According to DFT-r2SCAN, GdSF (P4/nmm) has a modulus of rigidity (G) of 58.1 GPa, an elastic modulus (E) of 148 GPa, a Poisson's ratio ν of 0.28, a mass density of 6.86 g/cc, a bulk modulus of elasticity of 111 GPa and a universal anisotropy of 0.10. When it is measured, the density is 6.85 g/cm³ (tetragonal PbFCl type, X-ray density).